Computed values

At the r2SCAN with HSE06 band edges level, F on O's site in Mg4ZnO5 in C2/m (site 4i at 0.4 0 0.1) (remark: further charges may be stable) shows a transition level above valence band (+1/-1) of 5.24 eV and a transition level below conduction band (+1/-1) of 0.16 eV.
According to HSE, a Cu-on-Mg antisite (Cu_Mg) in Cu2Mg2Sr3As4 in P-3m1 has a transition level above valence band (0/-1) of 0.02 eV and a transition level below conduction band (0/-1) of 0.98 eV.
At the r2SCAN+rVV10 with HSE06 band edges level, substitutional F on the Se site (F_Se) in Ga4CdSb4Se in R3m shows a transition level above valence band (+1/-1) of 0.37 eV and a transition level below conduction band (+1/-1) of 0.43 eV.
At the r2SCAN with HSE06 band edges level, a native O interstitial (O_i) in ordered Mg0.125Zn0.875O in P3m1 (remark: further charges may be stable) shows a transition level above valence band (+1/0) of 0.79 eV, a transition level below conduction band (+1/0) of 2.02 eV, a transition level above valence band (0/-2) of 2.51 eV and a transition level below conduction band (0/-2) of 0.30 eV.